Formula  Symmetry  Case  Theory  Remark  Result
Mn10 Sc1 Si2  Cmcm, #63  -  r2SCAN meta-GGA  -  states at the Fermi level 0.74 per eV per atom
Al5 Os8 Re2 Ta5  I4/m, #87  -  r2SCAN meta-GGA  -  energy of formation -0.58 eV per atom
H8 K3 Tc1  I$\bar{4}$2m, #121  -  r²SCAN shifted to the HSE06 gap  -  onset of direct absorption at 1 per μm 4.96 eV; theoretical onset above band gap 1.34 eV; onset of direct absorption at 10 per μm 5.12 eV; direct absorption at 589 nm 0.00 per μm; efficiency of an ideal solar cell 0.5 μm thick by direct absorption 0.0 %
α-NaTiO(PO$_4$)  -  -  r2SCAN meta-GGA  -  field gradient Vzz (Na) -1.45 ×10²¹ V/m²; field gradient's asymmetry (Na) 0.93; quadrupole coupling size (Na) 3.65 MHz; highest NQR line (Na) 2.07 MHz; field gradient Vzz (Ti) -11.0 ×10²¹ V/m²; field gradient's asymmetry (Ti) 0.25
Cr2 Ho1 K1 O8  P$\bar{3}$m1, #164  -  r2SCAN meta-GGA  -  hole mass (in the ab plane) 2.2 m_e; hole mass (along c) 33 m_e
Ca2 Ge2 Mg1  P4/mbm, #127  -  r2SCAN meta-GGA  -  shear modulus 38 GPa; Young's modulus 90 GPa
Hg1 S3 Zn2(11$\bar{2}$0) surface  P3m1, #156  7.8-Å-thick slab  HISS  -  surface electron affinity 3.82 eV
C$_{10}$H$_4$F$_2$  P2$_1$/c, #14  -  r²SCAN+rVV10  -  elastic constant (C11) 16.2 GPa; elastic constant (C12) 8.3 GPa; elastic constant (C13) 6.7 GPa; elastic constant (C22) 20.0 GPa; elastic constant (C23) 9.0 GPa; elastic constant (C33) 31.7 GPa
Al7 As1 Ga1 P7  Cm, #8  -  GGA-PBEsol  -  bulk modulus 85 GPa
UO2Cl2  Pnma  interstitial U  r²SCAN with HSE06 band edges  further charges may be stable  zero phonon line (hole capture at charge +1) 1.82 eV; relaxation energy (hole capture at charge +1) 0.53 eV; mean phonon energy (hole capture at charge +1) 45 meV; lower bound on the Huang Rhys factor (hole capture at charge +1) 11.8; emission peak if radiative (hole capture at charge +1) 1.29 eV
Mo1 O7 Te1 Zn2  P2$_1$, #4  Te antisite on the Zn site (Te$_\text{Zn}$), Wyck. 2a, frac. coords. 0.02 0 0.26  r²SCAN with HSE06 band edges  further charges may be stable  transition level above valence band (+4/+2) 0.87 eV; transition level below conduction band (+4/+2) 3.93 eV; transition level above valence band (+2/0) 2.90 eV; transition level below conduction band (+2/0) 1.90 eV; transition level above valence band (0/-1) 3.77 eV; transition level below conduction band (0/-1) 1.02 eV
MnGeSe4  C2/m  -  r²SCAN+rVV10  -  bulk modulus 37 GPa
MnZn8  I4/mmm  -  r2SCAN meta-GGA  -  volume 14.1 Å³ per atom
Ba4 Cl10 Pb1  R$\bar{3}$m, #166  -  r²SCAN+rVV10  -  electron density of states mass 6.9 m_e; effective density of conduction states at 300 K 4.6e+20 per cm³; distance to the next conduction band 0.08 eV; hole mass 5.4 m_e; hole density of states mass 8.9 m_e; effective density of valence states at 300 K 6.6e+20 per cm³
F9 Li2 Pd1 Rb3  P$\bar{3}$m1, #164  -  r²SCAN+SOC  -  valence spin splitting 0.00 meV; valence spin splitting coefficient α 0.00 eV Å; conduction spin splitting 0.00 meV; conduction spin splitting coefficient α 0.00 eV Å
Cu1 Ni1 Se3  C2/m, #12  -  r2SCAN meta-GGA  -  plasma frequency 2.93 eV; rms Fermi velocity 4.28 ×10⁵ m/s; resistivity times mean free path 25.8 ×10⁻¹⁶ Ω m²; lowest plasma frequency 1.96 eV; highest plasma frequency 3.45 eV; resistivity times mean free path along best axis 18.3 ×10⁻¹⁶ Ω m²
SrSF  Cmce  -  r2SCAN meta-GGA  -  rms displacement along one axis at 0 K (Sr) 0.042 Å; rms displacement along one axis at 0 K (S) 0.056 Å; rms displacement along one axis at 0 K (F) 0.065 Å
Ba2 In1 O6 Pt1  Fm$\bar{3}$m, #225  -  r2SCAN meta-GGA  -  shear modulus 80.2 GPa; Young's modulus 205 GPa; Poisson ratio 0.28; density 8.08 g/cm³; hydrostatic bulk modulus 154 GPa; universal anisotropy index 0.04
Ta3WSi2  Fmm2  -  r2SCAN meta-GGA  -  electron-phonon coupling constant λ 0.600; electrons' mean free path at 300 K 3.288 nm
Ge4 Mo3 U2  P2$_1$/c, #14  -  r2SCAN meta-GGA  -  resistivity times mean free path along worst axis 33.4 ×10⁻¹⁶ Ω m²; spin polarisation of current -15 %
Be2 Cl1 Zr2(0001) surface  P6$_3$/mmc, #194  -  r2SCAN meta-GGA  -  work function 3.53 eV
Ag1 Ga1 Pt2  P4/mmm, #123  -  GGA-PBEsol  -  bulk modulus 191 GPa
TaW  Fd-3m  -  r2SCAN meta-GGA  -  absorption of a small sphere in water (400 to 700 nm) 13 μm²/μm³; absorption of a small sphere in water (700 to 1350 nm) 5.4 μm²/μm³
SrCa4O5  C2/m  F on O's site, site 4i at 0.4 0 0.11  HSE06 hybrid DFT  further charges may be stable  transition level above valence band (+1/0) 5.13 eV; transition level below conduction band (+1/0) 0.03 eV